{"compound": "Ti3SiO8", "space_group": "Cmmm, No. 65", "method": "GFN1-xTB (tight binding)", "cell volume [Å³]": 214.2, "number of formula units Z": 2}
{"compound": "SrSnS3", "space_group": "Pm-3m", "method": "vdW-DF2", "unit cell volume (5 atoms) [Å³]": 143.6}
{"compound": "CaPd6Sn4", "space_group": "P-6m2", "method": "r2SCAN+rVV10", "cell volume (Z = 1) [Å³]": 208.7}
{"compound": "C2H6Cl2SSe", "space_group": "P21", "method": "HSE06+D3", "cell volume V (Z = 2) [Å³]": 347.1}
{"compound": "SrSnO2", "space_group": "P2_1/m, No. 11", "method": "DFT-LDA", "cell volume V [Å³]": 149.0, "number of formula units Z": 2, "volume per atom [Å³]": 18.63}
{"compound": "Mn5B2P", "space_group": "I4/mcm", "method": "DFT (PBE)", "cell volume V [Å³]": 311.0, "number of atoms in the cell": 32}
{"compound": "Cs3LaBr6", "space_group": "R3, No. 146", "method": "r2SCAN0", "cell volume V (hexagonal axes) [Å³]": 1454, "number of formula units Z": 3}
{"compound": "La2Zr2O7", "space_group": "Fd-3m, No. 227", "method": "DFT (PBEsol)", "unit cell volume (88 atoms) [Å³]": 1238, "volume per atom [Å³]": 14.07}